Computed values

crystal & space group & method & remark & top optical phonon [cm-1] \\
\hline
HfWC & P3m1 & r²SCAN & without LO-TO splitting & 644 \\
Hf$_{2}$TaC$_{3}$ & P-3m1 & PET-OMAD-S (machine-learned potential) & without LO-TO splitting & 658 \\